According to r2SCAN+SOC, negative charge carriers (e⁻) in La3Ga3Al2SnO14 (P321) has a Seebeck coefficient S at T = 300 K and doping concentration 1e+18 cm⁻³ of -394 uV/K, a Seebeck coefficient S at T = 300 K and doping concentration 1e+19 cm⁻³ of -204 uV/K and a Seebeck coefficient S at T = 300 K and doping concentration 1e+20 cm⁻³ of -64 uV/K. According to HSE06+SOC, negative charge carriers (e⁻) in SrZrSe3 (Pnma) has a Seebeck coefficient S at T = 300 K and doping concentration 1e+18 cm⁻³ of -436 uV/K, a Seebeck coefficient S at T = 300 K and doping concentration 1e+19 cm⁻³ of -243 uV/K, a Seebeck coefficient S at T = 300 K and doping concentration 1e+20 cm⁻³ of -87 uV/K and a Seebeck coefficient S at T = 300 K and doping concentration 1e+21 cm⁻³ of -17 uV/K. According to r2SCAN+SOC, negative charge carriers (e⁻) in Y2CdGe2 (P4/mbm) (remark: The undoped crystal's own electrons and holes change the coefficient by 10 μV/K or more up to 10²¹ per cm³ at 300 K, up to 10²¹ at 600 K and up to 10²¹ at 900 K, and the second set's often at heavier doping and lower temperature too. Those values, of which some even have their sign reversed, hang on the overlap, and on giving electrons and holes the same relaxation time. r2SCAN can close a real gap. HSE06 gives these bands no gap) has a Seebeck coefficient S at T = 300 K and doping concentration 1e+18 cm⁻³ of -1 uV/K, a Seebeck coefficient S at T = 300 K and doping concentration 1e+19 cm⁻³ of -1 uV/K, a Seebeck coefficient S at T = 300 K and doping concentration 1e+20 cm⁻³ of -1 uV/K and a Seebeck coefficient S at T = 300 K and doping concentration 1e+21 cm⁻³ of 1 uV/K. According to r2SCAN+SOC, negative charge carriers (e⁻) in Ca3ZnO4 (P4/mmm) has a Seebeck coefficient S at T = 300 K and doping concentration 1e+18 cm⁻³ of -380 uV/K, a Seebeck coefficient S at T = 300 K and doping concentration 1e+19 cm⁻³ of -192 uV/K and a Seebeck coefficient S at T = 300 K and doping concentration 1e+20 cm⁻³ of -59 uV/K. At the HSE06+SOC level, p-type conduction in RuAl2 (Fddd) shows a Seebeck coefficient S at T = 300 K and doping concentration 1e+18 cm⁻³ of 318 uV/K, a Seebeck coefficient S at T = 300 K and doping concentration 1e+19 cm⁻³ of 139 uV/K and a Seebeck coefficient S at T = 300 K and doping concentration 1e+20 cm⁻³ of 37 uV/K. At the r2SCAN+SOC level, p-type conduction in CaInNbO5 (C2/c) shows a Seebeck coefficient S at T = 300 K and doping concentration 1e+18 cm⁻³ of 734 uV/K, a Seebeck coefficient S at T = 300 K and doping concentration 1e+19 cm⁻³ of 536 uV/K, a Seebeck coefficient S at T = 300 K and doping concentration 1e+20 cm⁻³ of 337 uV/K and a Seebeck coefficient S at T = 300 K and doping concentration 1e+21 cm⁻³ of 140 uV/K. At the r2SCAN+SOC level, p-type conduction in Ag2GeF6 (P21/c) (remark: The holes are so heavy that they may hop rather than move in bands, which the calculation assumes) shows a Seebeck coefficient S at T = 300 K and doping concentration 1e+18 cm⁻³ of 798 uV/K, a Seebeck coefficient S at T = 300 K and doping concentration 1e+19 cm⁻³ of 600 uV/K, a Seebeck coefficient S at T = 300 K and doping concentration 1e+20 cm⁻³ of 402 uV/K and a Seebeck coefficient S at T = 300 K and doping concentration 1e+21 cm⁻³ of 207 uV/K. According to r2SCAN+SOC, electrons in Ba2SrB6O12 (R-3c) has a Seebeck coefficient S at T = 300 K and doping concentration 1e+18 cm⁻³ of -423 uV/K, a Seebeck coefficient S at T = 300 K and doping concentration 1e+19 cm⁻³ of -231 uV/K and a Seebeck coefficient S at T = 300 K and doping concentration 1e+20 cm⁻³ of -79 uV/K. At the HSE06+SOC level, holes in La4As2O4S5 (P1) shows a Seebeck coefficient S at T = 300 K and doping concentration 1e+18 cm⁻³ of 664 uV/K, a Seebeck coefficient S at T = 300 K and doping concentration 1e+19 cm⁻³ of 466 uV/K, a Seebeck coefficient S at T = 300 K and doping concentration 1e+20 cm⁻³ of 267 uV/K and a Seebeck coefficient S at T = 300 K and doping concentration 1e+21 cm⁻³ of 70 uV/K. At the r2SCAN+SOC level, negative charge carriers (e⁻) in SrAl4O7 (C2/c) shows a Seebeck coefficient S at T = 300 K and doping concentration 1e+18 cm⁻³ of -386 uV/K, a Seebeck coefficient S at T = 300 K and doping concentration 1e+19 cm⁻³ of -197 uV/K and a Seebeck coefficient S at T = 300 K and doping concentration 1e+20 cm⁻³ of -61 uV/K. According to HSE06+SOC, p-type conduction in kesterite-type Cu2ZnGeTe4 has a Seebeck coefficient S at T = 300 K and doping concentration 1e+18 cm⁻³ of 415 uV/K, a Seebeck coefficient S at T = 300 K and doping concentration 1e+19 cm⁻³ of 224 uV/K, a Seebeck coefficient S at T = 300 K and doping concentration 1e+20 cm⁻³ of 80 uV/K and a Seebeck coefficient S at T = 300 K and doping concentration 1e+21 cm⁻³ of 27 uV/K. According to r2SCAN+SOC, p-type conduction in ZnCN2 (R-3m) has a Seebeck coefficient S at T = 300 K and doping concentration 1e+18 cm⁻³ of 733 uV/K, a Seebeck coefficient S at T = 300 K and doping concentration 1e+19 cm⁻³ of 535 uV/K, a Seebeck coefficient S at T = 300 K and doping concentration 1e+20 cm⁻³ of 337 uV/K and a Seebeck coefficient S at T = 300 K and doping concentration 1e+21 cm⁻³ of 141 uV/K. According to HSE06+SOC, p-type conduction in CdSnAsP (I212121) has a Seebeck coefficient S at T = 300 K and doping concentration 1e+18 cm⁻³ of 425 uV/K, a Seebeck coefficient S at T = 300 K and doping concentration 1e+19 cm⁻³ of 247 uV/K, a Seebeck coefficient S at T = 300 K and doping concentration 1e+20 cm⁻³ of 112 uV/K and a Seebeck coefficient S at T = 300 K and doping concentration 1e+21 cm⁻³ of 43 uV/K. At the r2SCAN+SOC level, holes in Y2AgCuO4 (P-6m2) shows a Seebeck coefficient S at T = 300 K and doping concentration 1e+18 cm⁻³ of 758 uV/K, a Seebeck coefficient S at T = 300 K and doping concentration 1e+19 cm⁻³ of 559 uV/K, a Seebeck coefficient S at T = 300 K and doping concentration 1e+20 cm⁻³ of 360 uV/K and a Seebeck coefficient S at T = 300 K and doping concentration 1e+21 cm⁻³ of 161 uV/K. At the HSE06+SOC level, p-type conduction in Rb2AgNbS4 (Fddd) shows a Seebeck coefficient S at T = 300 K and doping concentration 1e+18 cm⁻³ of 633 uV/K, a Seebeck coefficient S at T = 300 K and doping concentration 1e+19 cm⁻³ of 435 uV/K, a Seebeck coefficient S at T = 300 K and doping concentration 1e+20 cm⁻³ of 243 uV/K and a Seebeck coefficient S at T = 300 K and doping concentration 1e+21 cm⁻³ of 90 uV/K. According to r2SCAN+SOC, p-type conduction in ZnBeSe2 (Pna21) has a Seebeck coefficient S at T = 300 K and doping concentration 1e+18 cm⁻³ of 454 uV/K, a Seebeck coefficient S at T = 300 K and doping concentration 1e+19 cm⁻³ of 266 uV/K, a Seebeck coefficient S at T = 300 K and doping concentration 1e+20 cm⁻³ of 127 uV/K and a Seebeck coefficient S at T = 300 K and doping concentration 1e+21 cm⁻³ of 38 uV/K. According to r2SCAN+SOC, negative charge carriers (e⁻) in LiSi2B (P42/nmc) has a Seebeck coefficient S at T = 300 K and doping concentration 1e+18 cm⁻³ of -615 uV/K, a Seebeck coefficient S at T = 300 K and doping concentration 1e+19 cm⁻³ of -418 uV/K, a Seebeck coefficient S at T = 300 K and doping concentration 1e+20 cm⁻³ of -232 uV/K and a Seebeck coefficient S at T = 300 K and doping concentration 1e+21 cm⁻³ of -98 uV/K. At the HSE06+SOC level, negative charge carriers (e⁻) in YScGe2O7 (C2) shows a Seebeck coefficient S at T = 300 K and doping concentration 1e+18 cm⁻³ of -398 uV/K, a Seebeck coefficient S at T = 300 K and doping concentration 1e+19 cm⁻³ of -208 uV/K and a Seebeck coefficient S at T = 300 K and doping concentration 1e+20 cm⁻³ of -65 uV/K. According to HSE06+SOC, p-type conduction in cubic double perovskite Sr2MgTeO6 has a Seebeck coefficient S at T = 300 K and doping concentration 1e+18 cm⁻³ of 713 uV/K, a Seebeck coefficient S at T = 300 K and doping concentration 1e+19 cm⁻³ of 515 uV/K, a Seebeck coefficient S at T = 300 K and doping concentration 1e+20 cm⁻³ of 320 uV/K and a Seebeck coefficient S at T = 300 K and doping concentration 1e+21 cm⁻³ of 144 uV/K. At the HSE06 level, negative charge carriers (e⁻) in ErVO4 (I41/amd) shows a Seebeck coefficient S at T = 300 K and doping concentration 1e+18 cm⁻³ of -509 uV/K, a Seebeck coefficient S at T = 300 K and doping concentration 1e+19 cm⁻³ of -313 uV/K, a Seebeck coefficient S at T = 300 K and doping concentration 1e+20 cm⁻³ of -135 uV/K and a Seebeck coefficient S at T = 300 K and doping concentration 1e+21 cm⁻³ of -36 uV/K. At the HSE06+SOC level, electrons in SrAl2Si2 (P-3m1) shows a Seebeck coefficient S at T = 300 K and doping concentration 1e+18 cm⁻³ of -49 uV/K, a Seebeck coefficient S at T = 300 K and doping concentration 1e+19 cm⁻³ of -56 uV/K, a Seebeck coefficient S at T = 300 K and doping concentration 1e+20 cm⁻³ of -82 uV/K and a Seebeck coefficient S at T = 300 K and doping concentration 1e+21 cm⁻³ of -27 uV/K. According to HSE06+SOC, p-type conduction in YBiO4 (C2/c) has a Seebeck coefficient S at T = 300 K and doping concentration 1e+18 cm⁻³ of 677 uV/K, a Seebeck coefficient S at T = 300 K and doping concentration 1e+19 cm⁻³ of 479 uV/K, a Seebeck coefficient S at T = 300 K and doping concentration 1e+20 cm⁻³ of 285 uV/K and a Seebeck coefficient S at T = 300 K and doping concentration 1e+21 cm⁻³ of 120 uV/K. According to HSE06+SOC, holes in LiClO4 (Pnma) has a Seebeck coefficient S at T = 300 K and doping concentration 1e+18 cm⁻³ of 714 uV/K, a Seebeck coefficient S at T = 300 K and doping concentration 1e+19 cm⁻³ of 516 uV/K, a Seebeck coefficient S at T = 300 K and doping concentration 1e+20 cm⁻³ of 320 uV/K and a Seebeck coefficient S at T = 300 K and doping concentration 1e+21 cm⁻³ of 137 uV/K. At the r2SCAN+SOC level, negative charge carriers (e⁻) in SrCu2GeSe4 (Ama2) (remark: The undoped crystal's own electrons and holes change the coefficient by 10 μV/K or more up to 10¹⁸ per cm³ at 900 K, and the second set's often at heavier doping and lower temperature too. Those values hang on the gap, and on giving electrons and holes the same relaxation time. r2SCAN usually makes a gap too narrow. HSE06 gives these bands a gap of 1.70 eV) shows a Seebeck coefficient S at T = 300 K and doping concentration 1e+18 cm⁻³ of -491 uV/K, a Seebeck coefficient S at T = 300 K and doping concentration 1e+19 cm⁻³ of -297 uV/K, a Seebeck coefficient S at T = 300 K and doping concentration 1e+20 cm⁻³ of -129 uV/K and a Seebeck coefficient S at T = 300 K and doping concentration 1e+21 cm⁻³ of -32 uV/K.